Simulation summary

crystal	space group	functional	result
ZnHfO<sub>3</sub>	#161	PBEsol	elastic stiffness constant C<sub>13</sub> 121.5 GPa; elastic stiffness constant C<sub>33</sub> 248.0 GPa; elastic stiffness constant C<sub>44</sub> 76.49 GPa; Poisson's ratio (Hill) 0.314; longitudinal acoustic velocity (polycrystalline average) 5.780 km/s; isotropic aggregate V<sub>S</sub> 3.012 km/s
MgFeNi2C	P4/mmm	PBEsol	elastic stiffness constant C<sub>13</sub> 92.40 GPa; elastic stiffness constant C<sub>33</sub> 445.2 GPa; elastic stiffness constant C<sub>44</sub> 99.31 GPa; maximum atom-resolved spin moment 0.338 μ_B; Poisson's ratio (Hill) 0.278; longitudinal acoustic velocity (polycrystalline average) 7.127 km/s
BAlPSb	#160	PBEsol	elastic stiffness constant C<sub>13</sub> 39.20 GPa; elastic stiffness constant C<sub>33</sub> 207.2 GPa; elastic stiffness constant C<sub>44</sub> 45.63 GPa; Poisson's ratio (Hill) 0.235; Vickers hardness predicted by an empirical model 8.798 GPa; longitudinal acoustic velocity (polycrystalline average) 6.409 km/s
ScAl<sub>4</sub>As<sub>5</sub>	#82	PBEsol	elastic stiffness constant C<sub>13</sub> 57.36 GPa; elastic stiffness constant C<sub>33</sub> 93.82 GPa; elastic stiffness constant C<sub>44</sub> 30.24 GPa; Poisson's ratio (Hill) 0.342; longitudinal acoustic velocity (polycrystalline average) 5.230 km/s; isotropic aggregate V<sub>S</sub> 2.563 km/s
YGa<sub>2</sub>AlN<sub>4</sub>	#82	PBEsol	elastic stiffness constant C<sub>13</sub> 143.9 GPa; elastic stiffness constant C<sub>33</sub> 187.8 GPa; elastic stiffness constant C<sub>44</sub> 87.39 GPa; Poisson's ratio (Hill) 0.341; longitudinal acoustic velocity (polycrystalline average) 6.848 km/s; isotropic aggregate V<sub>S</sub> 3.368 km/s
ScInSSe	#160	r2SCAN	elastic stiffness constant C<sub>13</sub> 11.15 GPa; elastic stiffness constant C<sub>33</sub> 54.36 GPa; elastic stiffness constant C<sub>44</sub> 11.95 GPa; Poisson's ratio (Hill) 0.244; longitudinal acoustic velocity (polycrystalline average) 3.591 km/s; isotropic aggregate V<sub>S</sub> 2.089 km/s
TiFeN	#129	PBEsol	elastic stiffness constant C<sub>13</sub> 156.6 GPa; elastic stiffness constant C<sub>33</sub> 442.7 GPa; elastic stiffness constant C<sub>44</sub> 136.7 GPa; maximum atom-resolved spin moment 1.950 μ_B; Poisson's ratio (Hill) 0.221; longitudinal acoustic velocity (polycrystalline average) 7.901 km/s
ordered Cs<sub>0.5</sub>Rb<sub>0.5</sub>ScO<sub>2</sub>	#187	PBEsol	elastic stiffness constant C<sub>13</sub> 37.67 GPa; elastic stiffness constant C<sub>33</sub> 206.6 GPa; elastic stiffness constant C<sub>44</sub> 34.35 GPa; Poisson's ratio (Hill) 0.266; longitudinal acoustic velocity (polycrystalline average) 5.927 km/s; isotropic aggregate V<sub>S</sub> 3.348 km/s
ordered Ba<sub>0.8</sub>Ca<sub>0.2</sub>Te	#166	PBEsol	elastic stiffness constant C<sub>13</sub> 25.66 GPa; elastic stiffness constant C<sub>33</sub> 50.37 GPa; elastic stiffness constant C<sub>44</sub> 27.45 GPa; Poisson's ratio (Hill) 0.266; longitudinal acoustic velocity (polycrystalline average) 3.362 km/s; isotropic aggregate V<sub>S</sub> 1.897 km/s
CdZn4SeTe4	R3m	PBEsol	elastic stiffness constant C<sub>13</sub> 30.76 GPa; elastic stiffness constant C<sub>33</sub> 93.41 GPa; elastic stiffness constant C<sub>44</sub> 18.70 GPa; Poisson's ratio (Hill) 0.310; longitudinal acoustic velocity (polycrystalline average) 3.698 km/s; isotropic aggregate V<sub>S</sub> 1.940 km/s